{"formula": "CoBe2Al4", "sg": "Cmcm", "xc": "r2SCAN meta-GGA", "density [g/cm³]": 3.52, "cohesive energy [eV/atom]": 3.96, "states at Fermi level [per eV per atom]": 0.223}
{"formula": "tetragonal Cu₃Mo", "sg": "P4/mmm, tetragonal", "xc": "r2SCAN meta-GGA", "density [g/cm³]": 9.50, "energy above competing phases [meV/atom]": 134, "cohesive energy [eV/atom]": 4.19, "states at Fermi level [per eV per atom]": 0.47}
{"formula": "pyrite-type lead dioxide", "xc": "r2SCAN+rVV10", "density [g/cm³]": 10.38, "energy above competing phases [meV/atom]": 22, "cohesive energy [eV/atom]": 3.94, "states at Fermi level [per eV per atom]": 0.04, "experiment": "PbO2 (P42/mnm): cohesive energy 970.7 kJ/mol (298.15 K, atomisation enthalpy at 298 K); PbO2 (plattnerite, P42/mnm): density 9.375 g/cm³ (given as specific gravity)"}
{"formula": "tetragonal In₂Pd₂Ba", "sg": "P4/nmm, tetragonal", "xc": "r2SCAN meta-GGA", "density [g/cm³]": 7.78}
{"formula": "orthorhombic SnCdCu₂Te₂S₂", "sg": "Fmm2, orthorhombic", "xc": "r2SCAN+rVV10", "density [g/cm³]": 5.61, "energy above competing phases [meV/atom]": 58, "cohesive energy [eV/atom]": 3.37}
{"formula": "tetragonal V₃O₄", "sg": "I4₁md, tetragonal", "xc": "r2SCAN+U", "density [g/cm³]": 4.77, "energy above competing phases [meV/atom]": -9}
{"formula": "trigonal GeSiO₄", "sg": "P3₁21, trigonal", "xc": "r2SCAN meta-GGA", "density [g/cm³]": 3.50, "energy above competing phases [meV/atom]": 41, "cohesive energy [eV/atom]": 5.70}
{"formula": "non-crystalline indium silicon oxide (Si/(In+Si) = 0.3)", "xc": "r2SCAN+rVV10", "remark": "a learned potential made the glass", "density [g/cm³]": 5.51}
{"formula": "trigonal Os₆WHf₂Sc₃", "sg": "P-3m1, trigonal", "xc": "r2SCAN meta-GGA", "density [g/cm³]": 15.38, "energy above competing phases [meV/atom]": -2, "cohesive energy [eV/atom]": 7.33, "states at Fermi level [per eV per atom]": 0.20}
{"formula": "monoclinic Mn₂CaAs₂", "sg": "P2₁/m, monoclinic", "xc": "GGA-PBEsol", "remark": "doubtful", "density [g/cm³]": 5.790, "mean distance to the nearest neighbour [Å]": 2.515, "lattice constant a [Å]": 6.874, "lattice constant b [Å]": 3.603, "lattice constant c [Å]": 6.979, "β of the conventional cell [°]": 95.82}
{"formula": "W10Mo5Tc3SnBi", "sg": "Amm2", "case": "no spin", "xc": "r2SCAN+rVV10", "density [g/cm³]": 14.69, "cohesive energy [eV/atom]": 6.96, "states at Fermi level [per eV per atom]": 0.43}
{"formula": "2H-copper aluminum oxide", "sg": "P6₃/mmc, hexagonal", "xc": "r2SCAN meta-GGA", "density [g/cm³]": 5.15, "energy above competing phases [meV/atom]": -28, "cohesive energy [eV/atom]": 5.58, "experiment": "CuAlO2 (delafossite, R-3m): density 5.06 g/cm³"}
{"formula": "tetragonal Al₂Pd₅Np", "sg": "I4/mmm, tetragonal", "xc": "r2SCAN meta-GGA", "density [g/cm³]": 10.6}
{"formula": "monoclinic silicon sesquioxide", "sg": "P2₁/c, monoclinic", "xc": "r2SCAN meta-GGA", "density [g/cm³]": 2.924, "mean distance to the nearest neighbour [Å]": 1.695, "lattice constant b [Å]": 4.499, "lattice constant c [Å]": 6.496, "β of the conventional cell [°]": 109.0, "mean distance from the Si site to its 6 nearest neighbours [Å]": 2.191}
{"formula": "cubic YbLiTe₂", "sg": "Fd-3m, cubic", "xc": "HSE06 hybrid DFT", "density [g/cm³]": 6.548, "mean distance to the nearest neighbour [Å]": 3.020, "lattice constant a [Å]": 12.09}
{"formula": "rhombohedral N₈Te₆", "sg": "R-3, rhombohedral", "case": "spin polarisation off", "xc": "r2SCAN meta-GGA", "density [g/cm³]": 5.72, "cohesive energy [eV/atom]": 2.71}
{"formula": "tetragonal WMn₂CuN₄", "sg": "I-4, tetragonal", "xc": "r2SCAN meta-GGA", "density [g/cm³]": 7.17, "cohesive energy [eV/atom]": 5.07, "states at Fermi level [per eV per atom]": 0.40}
{"formula": "monoclinic UAu₂Te₆", "sg": "P2₁/m, monoclinic", "xc": "r2SCAN+rVV10", "density [g/cm³]": 8.90, "energy above competing phases [meV/atom]": 69, "cohesive energy [eV/atom]": 3.52, "states at Fermi level [per eV per atom]": 0.40}
{"formula": "non-crystalline titanium bismuth silicon tellurium oxide (Ti/(Ti+Bi+Si+Te) = 0.15, Bi/(Ti+Bi+Si+Te) = 0.09, Si/(Ti+Bi+Si+Te) = 0.05)", "xc": "r2SCAN+rVV10", "remark": "a learned potential made the glass", "density [g/cm³]": 5.573, "Young's modulus [GPa]": 55.723, "mean coordination of the cations": 4.450, "mean bond length [Å]": 1.997, "formation energy [eV/atom]": -1.546}
{"formula": "non-crystalline Se-S-Ge-Ag (22 at.% S, 20 at.% Ge and 11 at.% Ag, balance Se)", "xc": "r2SCAN+rVV10", "remark": "a learned potential made the glass", "density [g/cm³]": 4.37}
{"formula": "ZnVO3", "sg": "C2/c", "xc": "r2SCAN+U", "density [g/cm³]": 5.06}
{"formula": "GeTcO4", "sg": "P2/c", "xc": "r2SCAN meta-GGA", "density [g/cm³]": 6.46, "energy above competing phases [meV/atom]": 43, "cohesive energy [eV/atom]": 5.26}
{"formula": "non-crystalline AlZrON (39.9 at.% Al, 3.9 at.% Zr, 33.1 at.% O and 23 at.% N)", "xc": "r2SCAN+rVV10", "remark": "a learned potential made the glass", "density [g/cm³]": 3.42}
{"formula": "monoclinic gallium arsenate", "sg": "P2₁/c, monoclinic", "xc": "r2SCAN meta-GGA", "density [g/cm³]": 6.08, "cohesive energy [eV/atom]": 4.47, "experiment": "GaAsO4 (hexagonal, P3121): density 4.2 g/cm³ (calculated from X-ray cell)"}